{"compound": "GeOF2", "space_group": "Pnna", "system": "p-type carriers", "method": "HSE06 + spin-orbit coupling", "remark": "The holes are so heavy that they may hop rather than move in bands, which the calculation assumes", "Seebeck coefficient at 600 K (doping 1e+18 per cm³) [μV/K]": 876, "Seebeck coefficient at 600 K (doping 1e+19 per cm³) [μV/K]": 678, "Seebeck coefficient at 600 K (doping 1e+20 per cm³) [μV/K]": 479, "Seebeck coefficient at 600 K (doping 1e+21 per cm³) [μV/K]": 280}
{"compound": "SrYAuSe3", "space_group": "P2_1/m", "system": "CB electrons", "method": "r2SCAN + spin-orbit coupling", "remark": "The undoped crystal's own electrons and holes change the coefficient by 10 μV/K or more up to 10¹⁸ per cm³ at 600 K and up to 10¹⁹ at 900 K, and the second set's often at heavier doping and lower temperature too. Those values hang on the gap, and on giving electrons and holes the same relaxation time. r2SCAN usually makes a gap too narrow. HSE06 gives these bands a gap of 0.91 eV", "Seebeck coefficient at 600 K (doping 1e+18 per cm³) [μV/K]": -280, "Seebeck coefficient at 600 K (doping 1e+19 per cm³) [μV/K]": -300, "Seebeck coefficient at 600 K (doping 1e+20 per cm³) [μV/K]": -136}
{"compound": "ZnGa2TeSe3", "space_group": "P1", "system": "p-type carriers", "method": "HSE06 + spin-orbit coupling", "Seebeck coefficient at 600 K (doping 1e+18 per cm³) [μV/K]": 554, "Seebeck coefficient at 600 K (doping 1e+19 per cm³) [μV/K]": 360, "Seebeck coefficient at 600 K (doping 1e+20 per cm³) [μV/K]": 189, "Seebeck coefficient at 600 K (doping 1e+21 per cm³) [μV/K]": 88}
{"compound": "(H3O)LiSO4", "space_group": "Pna2_1", "system": "p-type carriers", "method": "HSE06 + spin-orbit coupling", "remark": "The holes are so heavy that they may hop rather than move in bands, which the calculation assumes", "Seebeck coefficient at 600 K (doping 1e+18 per cm³) [μV/K]": 831, "Seebeck coefficient at 600 K (doping 1e+19 per cm³) [μV/K]": 633, "Seebeck coefficient at 600 K (doping 1e+20 per cm³) [μV/K]": 434, "Seebeck coefficient at 600 K (doping 1e+21 per cm³) [μV/K]": 236}